Simulation summary

Task: estimate the PBEsol result for Ge4 Pd3 [C2/m].
Answer: unit cell volume (14 atoms) 235.3 Å³

Q: What does PBEsol give for Mo1 Si1 Ta1 [Ima2]?
A: The unit cell volume is 180.5 Å³ and the number of formula units Z is 4.

Q: What does MACE-MPA-0+D3(BJ) (machine-learned potential) give for Cd4Zn4STe7 [Cm]?
A: The volume of the conventional unit cell is 971.5 Å³ and the number of atoms in the cell is 32.

Task: estimate the PBEsol result for WGe [P-6m2].
Answer: unit cell volume (Z = 1) 31.25 Å³ and volume per atom 15.63 Å³

Task: estimate the r2SCAN result for Au1 Cu3 In1 Sb1 [R3m].
Answer: unit-cell volume (hexagonal axes, 18 atoms) 301.7 Å³ and volume per atom 16.76 Å³

Q: What does LDA give for nickeline (nickel arsenide)?
A: The cell volume is 54.07 Å³ and the number of atoms in the cell is 4.

Task: estimate the rVV10 result for Bi1 Br1 Ca1 Mg1 [R-3m].
Answer: volume of the conventional unit cell (hexagonal axes, 24 atoms) 741.3 Å³

Q: What does r2SCAN give for Ag1 Ga1 Hg2 Se4 [I-42m]?
A: The unit cell volume (Z = 2) is 434.6 Å³.

Task: estimate the PBEsol result for O5 Sr2 Ti2 [P4/mmm].
Answer: cell volume (Z = 1) 115.0 Å³

Task: estimate the r²SCAN+U result for Cr1 Mn7 O40 Si16 [P1].
Answer: unit-cell volume (Z = 1) 620.8 Å³ and volume per atom 9.700 Å³

Q: What does r2SCAN give for molybdenum phosphide [I4_1md]?
A: The conventional cell volume is 115.6 Å³ and the number of formula units Z is 4.

Q: What does r2SCAN give for Ag1 Al1 Se4 Sn1 [I-4]?
A: The unit cell volume is 383.9 Å³ and the number of atoms in the cell is 14.

Task: estimate the r²SCAN+D3(BJ)-ATM result for Ca4 Li3 Na1 Sn4 Tl4 [P-43m].
Answer: volume of the unit cell (16 atoms) 407.0 Å³

Q: What does PET-OMat (a learned potential that was trained on PBE), at its own relaxed structure and not DFT's give for Ag2 Sc1 [I4/mmm]?
A: The unit cell volume (6 atoms) is 113.9 Å³.

Q: What does r2SCAN give for Al3 Co1 O6 [P2]?
A: The cell volume (20 atoms) is 170.0 Å³.

Q: What does HSE06 give for Nb1 P1 Sn1 W1 [Imm2]?
A: The conventional cell volume is 139.8 Å³ and the number of atoms in the cell is 8.

Task: estimate the PBE+D3(BJ) result for In3 S1 Se2 [Cm].
Answer: unit-cell volume (Z = 4) 673.7 Å³ and volume per atom 28.07 Å³

Q: What does HISS give for MgZn3Se4 [P-43m]?
A: The conventional cell volume is 188.4 Å³ and the number of formula units Z is 1.

Task: estimate the SevenNet-0 (machine-learned potential) result for Al6 Cu1 Ni3 [P3m1].
Answer: cell volume V (Z = 1) 140.8 Å³

Task: estimate the HSE06+D3(BJ) result for S6 Sn1 Ta1 Zr1 [P3m1].
Answer: unit-cell volume (9 atoms) 182.5 Å³

Q: What does HSE06 give for Li1 P1 Sr1 [P6_3/mmc]?
A: The cell volume (6 atoms) is 132.4 Å³ and the volume per atom is 22.07 Å³.

Task: estimate the GFN1-xTB (tight binding) result for Ge1 Si2 [P-1].
Answer: volume of the unit cell 136.5 Å³, number of atoms in the cell 6 and volume per atom 22.75 Å³

Q: What does r2SCAN give for Cu4 Hf3 In4 Pd4 Zr1 [P-43m]?
A: The unit-cell volume (16 atoms) is 270.2 Å³.

Task: estimate the r2SCAN result for ZrOSe [P213].
Answer: volume of the unit cell (Z = 4) 199.7 Å³